First-principles data

## Al4 Au2 Sc3 in C2/m, monoclinic
r²SCAN results
remark: metallic, and in good metals electrons carry most of the heat
B/G: 1.68
longitudinal sound velocity: 5.13 km/s
transverse sound velocity: 2.95 km/s
mean acoustic wave velocity: 3.28 km/s
θD: 370 K
κ_min: 0.88 W m-1 K-1